DFT (PBEsol) run on Zn₂CdS₂Se [Imm2] finished: lowest q = 0 optical phonon frequency ν_opt (minus sign if imaginary) = 52.80 cm^-1, direction-averaged lattice contribution to the thermal conductivity at 300 K = 8.847 W m⁻¹ K⁻¹, κl,avg (300 K, no isotope scattering) = 9.171 W m⁻¹ K⁻¹
r2SCAN meta-GGA run on tellurium dioxide [C2] finished: dimensionless Fröhlich coupling strength for electrons = 2.49, electron polaron binding energy Ep = 145 meV, electron effective mass including polaronic renormalisation = 1.7 m_0, hole Fröhlich parameter αh = 3.30, hole polaron stabilization energy = 194 meV, m_pol (holes) = 3.9 m_0
r2SCAN meta-GGA run on FePt12Ga3 [P4/mmm] finished: Fe-3d N(EF) per eV per Fe atom = 0.17, Pt-5d N(EF) per eV per Pt atom = 0.74, Ga-4s N(EF) per eV per Ga atom = 0.047, Ga-4p N(EF) per eV per Ga atom = 0.085
r2SCAN meta-GGA run on cesium iron indium hydride CsFeInH₆ [P312] finished: energy above hull (E_hull) = 45 meV per atom, E_coh per atom = 2.49 eV/atom, theoretical density = 4.30 g/cc
r2SCAN meta-GGA run on intermetallic Ni₅Cu [Cmmm] finished: luminous transmittance of a 10 nm thick film = 22 %, width of the photon-energy range with hyperbolic dispersion = 0.00 eV, mean imaginary part of the interband dielectric function from 800 to 2500 nm = 44
PBEsol+DMFT run on B2 ruthenium aluminide, -3% strain applied along the [111] axis finished: largest long-lived d-shell local moment in the paramagnetic state = 0.131 μB, largest equal-time local magnetic moment of any d shell = 1.401 μB, QP mass enhancement = 1.201
RPBE run on FeBaSi₄O₁₀ [P4/ncc] finished: bulk elastic modulus = 74 GPa [observed: bulk modulus = 62 GPa (gillespite I (tetragonal), single crystal, isothermal, static compression)]
r2SCAN+U run on cesium manganese fluoride CsMnF₄ [P4/n] finished: energy above hull (E_hull) = 0.0 meV per atom, theoretical density = 4.35 g/cc
PET-OMat-S (machine-learned potential) run on CoP2 [Pa-3] (remark: without LO-TO splitting) finished: highest-frequency Γ mode without LO–TO splitting = 414 cm^-1
r2SCAN meta-GGA run on intermetallic Sr₂Ag₂Sn(001) surface [C2/c], outermost layer a half layer of Sr, subsurface 2 Ag finished: WF = 2.88 eV
r2SCAN+U and HSE06 run on SrMo₂P₃O₁₂ [P1̄] finished: ε(0) = 9.5
DFT-LDA run on Zr2AlC MAX phase [P63/mmc] finished: bulk elastic modulus = 138 GPa
HSE06 hybrid DFT run on Y₆CTe₃S₂ [C2/m] finished: calculated bandgap = 0.00 eV
r2SCAN meta-GGA run on hafnium titanium nitride Hf₂Ti₇N₉ [P3̄1m], nonmagnetic calculation finished: theoretical density = 7.55 g/cc, E_coh per atom = 6.83 eV/atom, Fermi-level density of states = 0.362 per eV per atom
r2SCAN meta-GGA run on zinc gallium aluminum selenide ZnGaAlSe₄ [I4̄], at 600 kelvin finished: frequency ω at which the normalized cumulative κL reaches 50% = 39 cm^-1, frequency ω at which the normalized cumulative κL reaches 90% = 75 cm^-1
r2SCAN meta-GGA run on magnesium cadmium sulfide MgCd₂S₃ [Cmc2₁] finished: heat of formation = -1.09 eV/atom
HSE06 with spin–orbit coupling run on GeSb4S7 [P21/m], holes finished: Seebeck coefficient α for a doping density of 1e+18/cm³ at 300 K = 526 μV/K, Seebeck coefficient α for a doping density of 1e+19/cm³ at 300 K = 331 μV/K, Seebeck coefficient α for a doping density of 1e+20/cm³ at 300 K = 157 μV/K, Seebeck coefficient α for a doping density of 1e+21/cm³ at 300 K = 43 μV/K
r2SCAN meta-GGA run on AgAsSeS [Pm] finished: cell volume per atom = 22.3 Å³ per atom
r2SCAN+rVV10 run on SrLa4As5 [Immm] finished: ε′(633 nm) = 4.9, imaginary permittivity ε″ at 633 nm = 6.1
r2SCAN with spin–orbit coupling run on molybdenum difluoride dioxide [Pmc2₁], electron transport finished: max. power factor/τ (T = 300 K) = 12 ×10¹⁰ W/(m K² s), max. power factor/τ (T = 600 K) = 23 ×10¹⁰ W/(m K² s), max. power factor/τ (T = 900 K) = 33 ×10¹⁰ W/(m K² s)
r2SCAN meta-GGA run on potassium lithium zinc oxide KLiZn₂O₃ [P4₂/mnm] finished: energy above hull (E_hull) = 0.0 meV per atom, E_coh per atom = 3.68 eV/atom, theoretical density = 4.28 g/cc
r2SCAN meta-GGA run on Ga₂CuIr₂MnV₂ [P4̄m2] finished: elastic modulus c11 = 323 GPa, elastic modulus c12 = 86.7 GPa, elastic modulus c13 = 193 GPa, elastic modulus c33 = 215 GPa, elastic modulus c44 = 96.3 GPa, elastic modulus c66 = 2.0 GPa
r2SCAN meta-GGA run on Ba₃GeO₅ [P4/ncc] finished: elastic modulus c11 = 98.8 GPa, elastic modulus c12 = 25.8 GPa, elastic modulus c13 = 51.6 GPa, elastic modulus c33 = 120 GPa, elastic modulus c44 = 50.5 GPa, elastic modulus c66 = 33.3 GPa
HSE06 with spin–orbit coupling run on strontium hafnate [Imma], electron transport finished: Seebeck coefficient α for a doping density of 1e+18/cm³ at 600 K = -541 μV/K, Seebeck coefficient α for a doping density of 1e+19/cm³ at 600 K = -344 μV/K, Seebeck coefficient α for a doping density of 1e+20/cm³ at 600 K = -166 μV/K, Seebeck coefficient α for a doping density of 1e+21/cm³ at 600 K = -76 μV/K